ZnLiAsO4 (I-4, #82) / r2SCAN+rVV10 / mean atomic volume: 12.6 Å^3/atom
WK2Cl6 (C2/m, #12) / r2SCAN+U+rVV10 (remark: has imaginary modes) / lowest phonon frequency ω_min (imaginary shown as negative): -33 cm-1 / maximum phonon frequency: 349 cm-1
C12H9ClN4Pt (C2/c, #15) / r2SCAN+rVV10 / H 1s orbital occupancy per atom: 0.7 / occupied H 1s band center relative to the valence band maximum: -6.90 eV / Cl 3p orbital occupancy per atom: 5.7 / occupied Cl 3p band center relative to the valence band maximum: -1.81 eV
MgY2La (P4/mmm, #123) / DFT (r2SCAN) / La 5d orbital occupancy per atom: 2.5 / normalized first moment of the occupied La 5d projected density of states about E_F: -0.94 eV / La 4f orbital occupancy per atom: 0.1 / normalized first moment of the occupied La 4f projected density of states about E_F: -0.61 eV / Y 4d orbital occupancy per atom: 2.1 / normalized first moment of the occupied Y 4d projected density of states about E_F: -1.00 eV